Computed values

RPBE predicts that CoNb₂O₆ (Pbcn, No. 60) has a spin moment of Co of 2.49 μB.